Calculated properties

Within r²SCAN, K3Ca2RuO6 (potassium calcium ruthenium oxide) [#12] (at 600 kelvin) is found to have a lattice thermal conductivity (a) of 3.1 W/(m K), a lattice thermal conductivity (b) of 2.8 W/(m K) and a lattice thermal conductivity (c) of 2.5 W/(m K).
YAu2Te3 (yttrium gold telluride) [#12] was studied in r2SCAN+rVV10, where its band centre from the Fermi level (filled shells, Te 5p) equals -2.50 eV.